Calculated properties

C17H9ClO3 (P-1) by r²SCAN+rVV10 => energy above the hull (EAH) 265 meV/atom, E_coh per atom 5.53 eV atom⁻¹, calculated density 1.53 g/cm3
CaMgSnCl6 (P-31c) by r²SCAN+rVV10 => energy above the hull (EAH) 39 meV/atom, E_coh per atom 3.75 eV atom⁻¹, calculated density 2.80 g/cm3, formation enthalpy with spin-orbit coupling -2.042 eV atom⁻¹
TmCdInCl6 (P-31c) by r²SCAN+rVV10 (remark: 4f levels left out) => energy above the hull (EAH) 29 meV/atom, calculated density 3.80 g/cm3
RbAlMo2O8 (P-3m1) by r²SCAN => energy above the hull (EAH) 0.0 meV/atom, E_coh per atom 5.64 eV atom⁻¹, calculated density 3.58 g/cm3
V3OI7 (P3m1) by r²SCAN+U+rVV10 => energy above the hull (EAH) 123 meV/atom, calculated density 5.16 g/cm3, formation enthalpy with spin-orbit coupling -0.745 eV atom⁻¹
CdIn2F8 (C2/m) by r²SCAN => energy above the hull (EAH) 38 meV/atom, E_coh per atom 3.85 eV atom⁻¹, calculated density 5.24 g/cm3
GeO2N (P2/m) by r²SCAN+rVV10 => energy above the hull (EAH) 150 meV/atom, E_coh per atom 4.93 eV atom⁻¹, calculated density 3.83 g/cm3
Rb2KRhH6 (Fm-3m) by r²SCAN => energy above the hull (EAH) 0.0 meV/atom, E_coh per atom 2.59 eV atom⁻¹, calculated density 3.39 g/cm3